[r²SCAN] Hf3Nb2Ga3 (P63/mcm), (11-22) surface: electron work function = 4.0 eV
[r²SCAN] MnCoGa (I4mm, tetragonal), (001) surface, terminated by Mn over Co: electron work function = 3.5 eV